Simulation summary

Calculations on Hf3GeO8 (I-42m) with an optimally tuned hybrid (PBE-based, with a spin-orbit correction) yield a computed difference between the minimum direct gap and the fundamental gap with the optimally tuned hybrid functional of 0.13 eV.